Computed values

HSE06+SOC predicts that holes in Ca2Mg(PO4)2·2H2O (space group P-1) has a highest power factor over relaxation time (300 K) of 6.8 ×10¹⁰ W/(m K² s), a highest power factor over relaxation time (600 K) of 11 ×10¹⁰ W/(m K² s) and a highest power factor over relaxation time (900 K) of 14 ×10¹⁰ W/(m K² s).
r2SCAN+rVV10 gives glassy (In2O3)0.417(SiO2)0.379(Al2O3)0.098(ZnO)0.106 (remark: a learned potential made the glass) a harmonic heat capacity (500 K) of 0.539 J/(g K) and a harmonic heat capacity (600 K) of 0.561 J/(g K).
LDA gives NbSe2H (space group R3m) a hole mass (harmonic mean over directions) of 1.341 m_e.
PBEsol+DMFT gives CoI3 (space group R-3) (P = 1.5 GPa) a largest lasting moment of a d shell in the paramagnet of 0.000 μB and a largest instantaneous moment of a d shell of 1.292 μB.
r2SCAN+rVV10 gives Nb2PtSe4S2 (space group C2/m) an interband ε2 (3 eV) of 11 and an interband ε2 (5 eV) of 11.
r²SCAN gives La3Cu9Ga2 (space group Immm) an electrons per atom (filled shells, Ga 4s) of 1.3, a band centre from the Fermi level (filled shells, Ga 4s) of -6.57 eV, an electrons per atom (filled shells, Ga 4p) of 2.6 and a band centre from the Fermi level (filled shells, Ga 4p) of -3.07 eV.
r²SCAN predicts that La2ZnO4 (space group Pnma) (evaluated at temperature T = 300 K) has a lattice thermal conductivity (a) of 3.8 W/(m K), a lattice thermal conductivity (b) of 4.6 W/(m K) and a lattice thermal conductivity (c) of 2.7 W/(m K).
r2SCAN+rVV10 gives La6GeSb2S3 (space group C2/m) a states at Fermi level with spin-orbit coupling of 0.37 per eV per atom.
r²SCAN gives ReSi on Si(001), with segregated P an interface energy of 1.30 J/m².
HSE gives F on Te's site in Ag2HgGeTe2S2 (space group C2) a transition level above valence band (+1/0) of 0.86 eV and a transition level below conduction band (+1/0) of 0.00 eV.
r²SCAN gives Nb5VW4 (space group P4/mmm) an electrons per atom (filled shells, Nb 4d) of 4.3, a band centre from the Fermi level (filled shells, Nb 4d) of -2.09 eV, an electrons per atom (filled shells, V 3d) of 3.8, a band centre from the Fermi level (filled shells, V 3d) of -1.47 eV, an electrons per atom (filled shells, W 5d) of 4.9 and a band centre from the Fermi level (filled shells, W 5d) of -2.02 eV.
HSE gives double perovskite calcium orthotellurate a computed least direct gap of 5.74 eV and a computed band gap with spin-orbit coupling of 5.46 eV.
HSE gives KNa2RhH6 (space group P-3m1) a computed least direct gap of 3.88 eV, a computed band gap with spin-orbit coupling of 3.82 eV and a computed least direct gap with spin-orbit coupling of 3.82 eV.
r²SCAN gives orthorhombic lanthanum ytterbium oxide (space group Pnma) a nearest neighbours (Yb–O) of 2.20 Å and a nearest neighbours (La–O) of 2.38 Å.
r²SCAN predicts that antiperovskite Fe3RhN (space group Pm-3m) has an interband ε2 (3 eV) of 15 and an interband ε2 (5 eV) of 7.9.
r²SCAN gives Fe2Al (space group I41/amd) a plasma frequency of 4.48 eV, a rms Fermi velocity of 4.47 ×10⁵ m/s, a resistivity times mean free path of 13.6 ×10⁻¹⁶ Ω m², a lowest plasma frequency of 3.57 eV, a highest plasma frequency of 4.87 eV and a resistivity times mean free path along best axis of 12.2 ×10⁻¹⁶ Ω m².
MACE-MPA-0 (machine-learned potential) gives Ti2TaOs (space group P4/mmm) a bulk modulus of 187 GPa.
r2SCAN+SOC predicts that electrons in Cs2MgFe(CN)6 (space group Fm-3m) has a highest power factor over relaxation time (300 K) of 26 ×10¹⁰ W/(m K² s), a highest power factor over relaxation time (600 K) of 46 ×10¹⁰ W/(m K² s) and a highest power factor over relaxation time (900 K) of 52 ×10¹⁰ W/(m K² s).
r²SCAN gives Zr6Co2N (space group C2/m) a density of 6.98 g/cm³, an energy above competing phases of 21 meV/atom, a cohesive energy of 5.96 eV/atom and a states at Fermi level of 0.76 per eV per atom.
r²SCAN predicts that Ti5Pt6Cu (space group Immm) has a states at the Fermi level of 0.55 per eV per atom.
r²SCAN predicts that Ag2SiS3 (space group P21/c) has a computed band gap of 1.84 eV.
r²SCAN gives La3Ce2PuN6 (space group C2/m) a states at Fermi level with spin-orbit coupling of 0.56 per eV per atom.
r²SCAN predicts that La2Pt3InSi4 (space group P-4m2) has a formation energy of -1.03 eV/atom.
r2SCAN+rVV10 predicts that Rb4Cu2BiSb (space group Amm2) has a formation energy of -0.33 eV/atom.